Simulation summary

crystal & symmetry & case & theory & remark & average lattice thermal conductivity at 300 K from the Boltzmann transport equation with r2SCAN+U [W/(m K)] & minimum over directions of the lattice thermal conductivity κ$_{l}$ at 300 K from Boltzmann transport using r2SCAN with a Hubbard U correction [W/(m K)] & κ$_{lat}$ anisotropy ratio (max/min) at 300 K from BTE calculations using r2SCAN with a Hubbard U correction \\
\hline
CoPbGeO$_{4}$ & P2$_{1}$ & temperature: 300 & Boltzmann equation in r2SCAN+U & without scattering by spins & 1.03 & 0.83 & 1.38 \\